1. YHfIn6 (P4/mmm): r²SCAN ⟨q_Bader⟩(Y) 1.46 e, ⟨q_Bader⟩(Hf) 1.11 e, ⟨q_Bader⟩(In) -0.43 e
2. Ga2Ru3Sc2 (C2/m): r²SCAN reflectance at a wavelength of 450 nm 48 %, reflectance at a wavelength of 550 nm 53 %, reflectance at a wavelength of 633 nm 57 %, reflectance at a wavelength of 650 nm 58 %
3. K2CuBr3 (Pnma): r²SCAN+rVV10 calculated Eg 2.43 eV
4. Zn2SnTl2Te4 (C2/m): r²SCAN wavenumber of the lowest-lying optical phonon at the Brillouin zone centre (negative if imaginary) 25.65 cm^-1
5. strontium thioaluminate (Fddd), F_{S}, Wyck. 32h, x/a = 0.01, y/b = 0.35, z/c = 0.5: r²SCAN with HSE06 band edges transition level ε(+/-) measured from the VBM 3.44 eV, transition level ε(+/-) measured down from the CBM 1.37 eV
6. CdMgSe (Cd fraction 0.629) (F-43m), random substitutional alloy: HSE calculated Eg 2.23 eV
7. beryllium polonide (F-43m): HSE06+D3 average volume per atom 23.6 Å³/atom
8. Nb3CAs (Cmcm), fixed V3CAs cell: LDA density of electronic states g(E) within roughly 0.2 eV on either side of the Fermi level 0.447 states/eV per atom
9. ScKRb2F6 (I4/m), p-type conduction: HSE06+SOC (remark: The holes are so heavy that they may hop rather than move in bands, which the calculation assumes) Seebeck coefficient α for a doping density of 1e+18/cm³ at 600 K 911 μV/K, Seebeck coefficient α for a doping density of 1e+19/cm³ at 600 K 712 μV/K, Seebeck coefficient α for a doping density of 1e+20/cm³ at 600 K 514 μV/K, Seebeck coefficient α for a doping density of 1e+21/cm³ at 600 K 317 μV/K
10. TiHfMg2N4 (P2/m), free carriers (electrons): HSE06+SOC Seebeck coefficient α for a doping density of 1e+18/cm³ at 300 K -469 μV/K, Seebeck coefficient α for a doping density of 1e+19/cm³ at 300 K -278 μV/K, Seebeck coefficient α for a doping density of 1e+20/cm³ at 300 K -124 μV/K, Seebeck coefficient α for a doping density of 1e+21/cm³ at 300 K -38 μV/K
11. ZrLi3NaSe2S2 (Cmm2): r²SCAN+SOC (remark: doubtful) hole conductivity effective mass (directional harmonic mean) 1.634 m_0
12. Ga2Ir2CoFeTi2 (P-4m2): r²SCAN net magnetic moment μ 0.00 μ_B/atom
13. MnRb2CsO4 (I-42m), under 1.5 GPa pressure: r²SCAN maximum site-projected spin moment 1.557 μ_B
14. 2H-YCuO2 (P63/mmc): r²SCAN percentage lattice strain Δa/a at 1% volume dilatation 0.42, linear strain along c (%) per 1% increase in volume 0.16
15. Cr3V5 (P4/mmm): r²SCAN+SOC magnetocrystalline anisotropy K -0.082 MJ/m³, E_MAE -0.013 meV per magnetic atom, magnetic polarization J (spin only) 0.13 T
16. Sc2Se (Cmcm): r²SCAN ε″ (interband, 0.5 eV) 22, ε″ (interband, 0.75 eV) 19, ε″ (interband, 1 eV) 15, ε″ (interband, 1.25 eV) 14, ε″ (interband, 1.5 eV) 15, ε″ (interband, 2 eV) 13
17. PbCd3Te4 (Pm-3m): r²SCAN mass density 7.352 g/cc, mean nearest-neighbour (NN) spacing 3.100 Å, unit-cell parameter a 6.199 Å, mean distance between the tellurium site and the 6 closest atoms 3.100 Å
18. Ni4LuGe (F-43m), fixed LuNi4Sn cell: optB88-vdW density of electronic states g(E) within roughly 0.2 eV on either side of the Fermi level 0.931 states/eV per atom
19. copper indium sulfide (Pnma), (010) facet, slab thickness = 9.5 Å: r²SCAN E_vac − E_CBM 4.59 eV; vs observed: CuInS2 (chalcopyrite, I-42d): surface electron affinity = 4.04 eV
20. NaCrV4O12 (P-1): r²SCAN+U largest atomic magnetic moment 2.38 μ_B, saturation magnetization 0.00 T, energy of the lowest non-ferromagnetic order relative to the ferromagnetic state -1 meV per magnetic atom
21. IrAuS2 (R-3m): r²SCAN average volume per atom 19.2 Å³/atom
22. Pt8GeSi2 (C2/m): r²SCAN stiffness matrix element C46 -35.6 GPa
23. hexagonal NdGa2 (0001)/hexagonal CdSe (0001)B junction, fit 3: r²SCAN+rVV10 shortest nearest-neighbor distance across the interface 3.04 Å, interfacial dipole energy -1.73 eV
24. La2CaSe4 (I-42d): r²SCAN+rVV10 average volume per atom 26.1 Å³/atom
25. IrSc3 (Immm): r²SCAN ε″ (interband, 0.5 eV) 43, ε″ (interband, 0.75 eV) 29, ε″ (interband, 1 eV) 21, ε″ (interband, 1.25 eV) 18, ε″ (interband, 1.5 eV) 17, ε″ (interband, 2 eV) 16
26. Zn3TeS2 (Cc): G0W0 with spin-orbit coupling calculated Eg 2.79 eV
27. SnLa4P2 (I-42d): r²SCAN+rVV10 phosphorus electric field gradient (Vzz) 3.33 ×10²¹ V/m², ηQ(P) 0.14
28. CoCrS3 (P21/m): r²SCAN electron DOS effective mass 1.3 m_0, NC (300 K) 3.7e+19 per cm³, energy distance to the next-lowest conduction band with the same spin orientation 0.54 eV, E_CBM(opposite spin) − E_CBM 0.32 eV, effective mass of holes 1.3 m_0, mdh* 1.5 m_0
29. MnCrVGe (F-43m): r²SCAN d(log moment)/d(log volume) 1.79, incompressibility K 189 GPa
30. InPdCu (C2/m): AM05 density of electronic states g(E) within roughly 0.2 eV on either side of the Fermi level 0.394 states/eV per atom
31. HoHS (P-6m2): r²SCAN CBM effective mass 0.30 m_0
32. palladium(II) selenide (P42/mbc): revPBE+D3 formation energy -0.27 eV atom⁻¹